Computed values

At the PET-MAD-S 1.6 (machine-learned potential) level, orthorhombic PbGeSi4 (space group Imm2, #44) shows a volume of the conventional unit cell (12 atoms) of 283.8 Å³.
According to r2SCAN+rVV10, hexagonal SrHfSe3 (space group P6_3/mmc, #194) has a volume of the conventional unit cell (Z = 2) of 270.8 Å³ and a volume per atom of 27.08 Å³.
According to DFT (r2SCAN), Th3Ru4Os2P6 (space group I4/mmm) has a volume of the conventional unit cell of 515.1 Å³ and a number of atoms in the cell of 30.
According to DFT (r2SCAN), Ra2PuTiO6 (space group Fm-3m) has a volume of the conventional unit cell (40 atoms) of 604.0 Å³ and a volume per atom of 15.10 Å³.
At the DFT (r2SCAN) level, tetragonal Cu4TeSe2S (space group I-4, #82) shows a volume of the conventional unit cell (16 atoms) of 326.6 Å³ and a volume per atom of 20.41 Å³.
According to PET-MAD-S 1.6 (machine-learned potential), trigonal ZnGeN2 (space group P3m1, #156) has a volume of the conventional unit cell of 46.10 Å³ and a number of atoms in the cell of 4.
At the DFT-PBE level, cubic CaCoH3 (space group Pm-3m, #221) shows a volume of the conventional unit cell (Z = 1) of 43.60 Å³.
According to DFT-PBEsol, Rh (space group Fm-3m) has a volume of the conventional unit cell (4 atoms) of 54.54 Å³ and a volume per atom of 13.64 Å³.
At the PET-OMat-S (machine-learned potential) level, orthorhombic Ni3CuAl4 (space group Pmmm, #47) shows a volume of the conventional unit cell of 98.23 Å³ and a number of atoms in the cell of 8.
At the DFT (r2SCAN) level, orthorhombic MgZn2SeTe2 (space group Immm, #71) shows a volume of the conventional unit cell of 273.9 Å³ and a number of atoms in the cell of 12.
At the DFT-PBEsol level, tetragonal Hf2MoAg (space group P4/mmm, #123) shows a volume of the conventional unit cell of 73.71 Å³, a number of atoms in the cell of 4 and a volume per atom of 18.43 Å³.
At the DFT (r2SCAN) level, hR24-WB3 (space group R-3m) shows a volume of the conventional unit cell (hexagonal axes, 24 atoms) of 219.8 Å³.
According to AM05, cubic CdSc3N (space group Pm-3m, #221) has a volume of the conventional unit cell of 86.58 Å³ and a number of formula units Z of 1.
According to optB86b-vdW, tetragonal NbTiC (space group P4/nmm, #129) has a volume of the conventional unit cell (6 atoms) of 81.48 Å³ and a volume per atom of 13.58 Å³.
At the MACE-MPA-0 (machine-learned potential) level, AlB2-type LuSi2 shows a volume of the conventional unit cell of 52.74 Å³ and a number of formula units Z of 1.
According to DFT (r2SCAN), Mg3V2O5 (space group C2/m) has a volume of the conventional unit cell of 380.4 Å³, a number of atoms in the cell of 40 and a volume per atom of 9.510 Å³.
At the DFT (r2SCAN) level, K2PbCl4 (space group Pbam) shows a volume of the conventional unit cell of 441.1 Å³ and a number of formula units Z of 2.
According to PET-OMat-S (machine-learned potential), Ta3Sn (space group Cmcm) has a volume of the conventional unit cell of 305.1 Å³, a number of formula units Z of 4 and a volume per atom of 19.07 Å³.
According to DFT-PBE, monoclinic NaBiZrTiO6 (space group Cm, #8) has a volume of the conventional unit cell (20 atoms) of 330.8 Å³.
At the MACE-MPA-0 (machine-learned potential) level, Ta2PtAl3 (space group R-3m) shows a volume of the conventional unit cell (hexagonal axes, Z = 3) of 278.4 Å³ and a volume per atom of 15.46 Å³.
At the DFT (r2SCAN) level, tetragonal MgGa2Se4 (space group I-42m, #121) shows a volume of the conventional unit cell (14 atoms) of 354.0 Å³.
According to DFT-PBEsol, Cu (space group Fm-3m) has a volume of the conventional unit cell (4 atoms) of 45.28 Å³.
At the r2SCAN+rVV10 level, chalcopyrite AuInTe2 shows a volume of the conventional unit cell (16 atoms) of 524.3 Å³.
According to DFT (r2SCAN), tetragonal Lu2MgZrN4 (space group I4/mmm, #139) has a volume of the conventional unit cell of 199.0 Å³ and a number of atoms in the cell of 16.
At the MACE-MPA-0 (machine-learned potential) level, TlSe-type TlInS2 (space group I4/mcm, #140) shows a volume of the conventional unit cell of 436.2 Å³, a number of formula units Z of 4 and a volume per atom of 27.27 Å³.
According to hybrid DFT (HSE06), tetragonal LaVO4 (space group I4_1/a, #88) has a volume of the conventional unit cell of 321.2 Å³ and a number of formula units Z of 4.
According to hybrid DFT (HSE06), trigonal K6O2S (space group P-31m, #162) has a volume of the conventional unit cell (Z = 1) of 277.6 Å³.
According to r2SCAN+SOC, orthorhombic HgZnSeTe (space group Pmn2_1, #31) has a volume of the conventional unit cell of 227.2 Å³, a number of formula units Z of 2 and a volume per atom of 28.40 Å³.
At the MACE-MPA-0 (machine-learned potential) level, orthorhombic EuIrPt (space group Imma, #74) shows a volume of the conventional unit cell (Z = 4) of 229.6 Å³ and a volume per atom of 19.13 Å³.
According to DFT (r2SCAN), orthorhombic Rb2PdO2 (space group Cmc2_1, #36) has a volume of the conventional unit cell of 367.1 Å³ and a number of formula units Z of 4.
According to PET-MAD-S 1.6 (machine-learned potential), tetragonal WGe2 (space group I4/mmm, #139) has a volume of the conventional unit cell of 90.12 Å³ and a number of atoms in the cell of 6.
According to DFT-PBEsol, monoclinic ordered TiSi0.625Ge0.375 (space group Pm, #6) has a volume of the conventional unit cell (16 atoms) of 235.8 Å³.